Computed values

formula & space group & system & theory & ε$_{∞}$ used in AMSET \\
\hline
PoSe2 & C2/m & - & perturbation theory (r2SCAN) & 21.5 \\
AgZnInTe3 & C2221 & temperature: 600, bands: hse06, carriers: electrons, doping: 19 & perturbation theory (r2SCAN) & 9.1 \\
Cd$_{4}$HgSe$_{5}$ & R3m, no. 160 & - & perturbation theory (r2SCAN) & 7.7 \\
sulvanite-type TaCu$_{3}$S$_{4}$ & - & - & perturbation theory (r2SCAN) & 5.8 \\